[r2SCAN+rVV10] BaAu4SnSb2 in P4/mmm: width of hyperbolic range = 0.00 eV, mean interband ε2 from 800 to 2500 nm = 29
[r2SCAN] FeAgZn4 in P4/mmm: width of hyperbolic range = 0.00 eV, mean interband ε2 from 800 to 2500 nm = 24
[r2SCAN] MnFe2 in I4/mmm: width of hyperbolic range = 0.00 eV, mean interband ε2 from 800 to 2500 nm = 56
[r2SCAN] ZrCu8In3 in P3m1: width of hyperbolic range = 0.00 eV, mean interband ε2 from 800 to 2500 nm = 71
[r2SCAN] La3Zn3Al8 in Immm: width of hyperbolic range = 0.00 eV, mean interband ε2 from 800 to 2500 nm = 46
[r2SCAN] TiSnS2 in R-3m: width of hyperbolic range = 0.19 eV, mean interband ε2 from 800 to 2500 nm = 22
[r2SCAN] LaMgN3 in P-1: width of hyperbolic range = 1.18 eV, mean interband ε2 from 800 to 2500 nm = 9.9
[r2SCAN] LaIrCuAl5 in Imm2: width of hyperbolic range = 0.00 eV, mean interband ε2 from 800 to 2500 nm = 35